At the DFT-PBEsol level, La4Zn4AsP3 (Imm2) shows a volume of the conventional unit cell of 492.7 Å³ and a number of formula units Z of 2.
At the DFT-r2SCAN level, Al2MgSe4 (R-3m, no. 166) shows a cell volume V (hexagonal axes, 21 atoms) of 517.6 Å³.
At the DFT-r2SCAN level, GaSi3 (Pmna, no. 53) shows a unit cell volume of 1290 Å³, a number of atoms in the cell of 64 and a volume per atom of 20.15 Å³.
At the DFT-PBEsol level, Co7Cu (Fm-3m) shows a unit cell volume of 334.5 Å³ and a number of formula units Z of 4.
According to r2SCAN+rVV10, TlCuPuSeS2 (P21/m) has a volume of the conventional unit cell of 301.2 Å³, a number of formula units Z of 2 and a volume per atom of 25.10 Å³.
According to r2SCAN+rVV10, B2C6Cs3 (R-3m, no. 166) has a unit cell volume (hexagonal axes, Z = 3) of 1082 Å³.
According to DFT-PBE, Li5O5Ta (C2/m, no. 12) has a unit-cell volume (Z = 2) of 218.9 Å³.
At the PET-OMat-S (machine-learned potential) level, Ni2CuAl4 (R3m) shows a unit cell volume (hexagonal axes) of 284.7 Å³ and a number of atoms in the cell of 21.
At the rMS-RPBEl level, BaIn2Sr (P4/mmm, no. 123) shows a unit cell volume of 148.3 Å³ and a number of atoms in the cell of 4.
According to PET-OMat-S (machine-learned potential), Ce2Mn3FeGe4 (C222) has a unit cell volume (20 atoms) of 344.3 Å³.
According to r2SCAN+rVV10, ZrH2Cl6 (C2/c) has a cell volume of 835.6 Å³ and a number of formula units Z of 4.
At the DFT-PBEsol level, AsIn3NSb (P3m1, no. 156) shows a unit cell volume of 304.6 Å³ and a number of formula units Z of 2.
According to r2SCAN+rVV10, Co2NbTe6 (C2/m, no. 12) has a cell volume (108 atoms) of 2587 Å³.
According to DFT-PBEsol, cubic dicalcium stannide (Fm-3m, no. 225) has a volume of the unit cell of 417.5 Å³, a number of atoms in the cell of 12 and a volume per atom of 34.79 Å³.
According to HISS, Ag2CdS2Se2Sn (C2, no. 5) has a cell volume (Z = 2) of 417.5 Å³.
According to DFT-PBEsol, LaRhSi3 (I4mm) has a unit-cell volume of 176.0 Å³, a number of atoms in the cell of 10 and a volume per atom of 17.60 Å³.
According to AM05, In3Mg2 (R-3m, no. 166) has a cell volume (hexagonal axes) of 356.1 Å³ and a number of atoms in the cell of 15.
At the r2SCAN+rVV10 level, As3CrFe3 (C2/m, no. 12) shows a unit-cell volume of 419.4 Å³, a number of atoms in the cell of 28 and a volume per atom of 14.98 Å³.
At the PET-OMat-S (machine-learned potential) level, C2GaPbSc4 (P-6m2, no. 187) shows a unit cell volume (8 atoms) of 146.1 Å³ and a volume per atom of 18.26 Å³.
According to PET-MAD-S 1.6 (machine-learned potential), C3NTi4 (P4/mmm, no. 123) has a cell volume of 80.46 Å³, a number of atoms in the cell of 8 and a volume per atom of 10.06 Å³.
At the DFT-PBEsol level, LuNSc2Zn (P4/mmm, no. 123) shows a unit-cell volume of 87.17 Å³, a number of formula units Z of 1 and a volume per atom of 17.43 Å³.
According to SevenNet-l3i5 (machine-learned potential), Ag2AlAs2GaI2 (C2, no. 5) has a unit cell volume of 472.2 Å³ and a number of atoms in the cell of 16.
According to DFT (LDA), Zn4S3Te (Amm2) has a unit-cell volume of 331.8 Å³ and a number of formula units Z of 2.
At the SevenNet-l3i5 (machine-learned potential) level, AlAsCr2 (P2_1, no. 4) shows a conventional cell volume (Z = 2) of 109.7 Å³.
At the SevenNet-0 (machine-learned potential) level, As3In4N (Pm-3m, no. 221) shows a unit cell volume of 176.9 Å³, a number of formula units Z of 1 and a volume per atom of 22.11 Å³.
According to r2SCAN+rVV10, Ca2RuN2 (I4/mmm) has a unit cell volume (Z = 2) of 158.7 Å³ and a volume per atom of 15.87 Å³.
At the DFT-PBEsol level, Cu6NiPt (P4/mmm, no. 123) shows a unit-cell volume of 93.92 Å³ and a number of formula units Z of 1.
At the DFT-r2SCAN level, O7Rb2Ti3 (P2_1/m, no. 11) shows a unit cell volume of 337.0 Å³ and a number of formula units Z of 2.
At the DFT-r2SCAN level, double perovskite O6Sr2UZn shows a unit cell volume (Z = 2) of 277.0 Å³ and a volume per atom of 13.85 Å³.
At the PET-MAD-S 1.6+D3(BJ) (machine-learned potential) level, Hg5S4Te2Zn (P3m1, no. 156) shows a unit cell volume of 328.1 Å³, a number of atoms in the cell of 12 and a volume per atom of 27.34 Å³.
At the DFT-PBE level, BaPbSn2O6 (Fm-3m) shows a unit cell volume of 569.6 Å³ and a number of formula units Z of 4.
According to DFT-r2SCAN, InTi5Zn2 (I4/mmm, no. 139) has a unit cell volume (16 atoms) of 269.3 Å³.